DFT results

Al4ZrTi2O12 (R-3) / DFT-HSE06 / calculated band gap: 4.81 eV
Fe14O15 (P-1) / DFT-HSE06 / calculated band gap: 1.91 eV
CsVF3 (R-3m) / r2SCAN+U / calculated band gap: 3.60 eV
Cu3FeS4 (P-43m) / DFT-HSE06 / calculated band gap: 0.00 eV